Within r2SCAN with spin–orbit coupling, holes in BaLaCuSeS2 (Cmcm) is found to have a thermopower at 600 K for a doping level of 1e+18 cm⁻³ of 693 μV K⁻¹, a thermopower at 600 K for a doping level of 1e+19 cm⁻³ of 495 μV K⁻¹, a thermopower at 600 K for a doping level of 1e+20 cm⁻³ of 305 μV K⁻¹ and a thermopower at 600 K for a doping level of 1e+21 cm⁻³ of 146 μV K⁻¹. Zn₄AuPd₂ (I4/mmm, No. 139) was studied in r²SCAN, where its average volume per atom equals 15.8 Å³/atom. AuAgBr₂Cl₂ (C2/c, No. 15) was studied in r2SCAN+rVV10, where its calculated minimum direct band gap equals 0.87 eV and its calculated Eg (with SOC) equals 0.78 eV. Interstitial O in Ca3WO6 (R-3) (in the growth that favours it most) was studied in r2SCAN with HSE06 band edges (remark: further charges may be stable), where its E_form at the VBM (q = +1) equals 0.74 eV, its E_form at the VBM (q = 0) equals 2.20 eV, its E_form at the VBM (q = -1) equals 5.34 eV and its E_form at the VBM (q = -2) equals 8.31 eV. Within r²SCAN, Sr₂P₇Br (P2₁3, No. 198) is found to have a second-order elastic constant C11 of 36.9 GPa, a second-order elastic constant C12 of 31.0 GPa and a second-order elastic constant C44 of 13.3 GPa. Within r²SCAN, GaLa₃CaSi₃ (Pmm2, No. 25) is found to have a modulus of elasticity in shear of 39.9 GPa, a Young's modulus (Y) of 98.6 GPa, a Poisson's ratio of 0.24, a ρ of 4.88 g/cm³, a hydrostatic bulk modulus of 62.0 GPa and an elastic anisotropy (universal index) of 0.41. Ca8CuN2 (C2/m) was studied in r²SCAN, where its second-order elastic constant C46 equals 4.9 GPa. Electrons in C4H6ClCuN10 (P2/c) was studied in HSE06 with spin–orbit coupling (remark: The electrons are so heavy that they may hop rather than move in bands, which the calculation assumes), where its maximum PF/τ at room temperature equals 3.5 ×10¹⁰ W/(m K² s), its maximum PF/τ at 600 K equals 3.3 ×10¹⁰ W/(m K² s) and its maximum PF/τ at 900 K equals 2.7 ×10¹⁰ W/(m K² s). CrPO₄F (P1̄, No. 2) was studied in r2SCAN+U, where its second-order elastic constant C24 equals 17.2 GPa, its second-order elastic constant C25 equals -7.7 GPa, its second-order elastic constant C26 equals 15.0 GPa, its second-order elastic constant C34 equals -5.4 GPa, its second-order elastic constant C35 equals -23.7 GPa and its second-order elastic constant C36 equals 9.9 GPa. Cu₂BaSi (Pmmn, No. 59) was studied in r²SCAN, where its second-order elastic constant C44 equals 17.3 GPa, its second-order elastic constant C55 equals 20.4 GPa and its second-order elastic constant C66 equals 31.2 GPa. Ni₄Ca₂Ge₃As (P4mm, No. 99) was studied in r²SCAN, where its average interband ε₂ between 800 and 2500 nm equals 20. Within PBEsol+SOC, FeMnNbSc (P4₂/mmc, No. 131) (+3% biaxial strain in the (001) plane) is found to have a magnetization M of 0.14 Bohr magnetons per atom.